Formula & Symmetry & Method & Unit cell volume [Å³] & Number of atoms in the cell & Volume per atom [Å³] \\
\hline
ordered Mg0.6Zn0.4O & C2/m & rigid-ion Morse (force field) & 186.7 & 20 & 9.335 \\